Simulation summary

linear response in PBEsol predicts that MgSc3N in Pm-3m has an electron-phonon coupling constant of 0.48.

linear response in r²SCAN gives gamma-titanium monohydride in P42/mmc an electron-phonon coupling constant of 0.27.

linear response in r²SCAN gives Al2ThGe2 in P-3m1 an electron-phonon coupling constant of 0.53.

linear response in PBEsol predicts that AgNb4Hf3 in P4/mmm has an electron-phonon coupling constant of 0.84.

linear response in PBEsol predicts that Rh6HfSi4 in P-6m2 has an electron-phonon coupling constant of 0.30.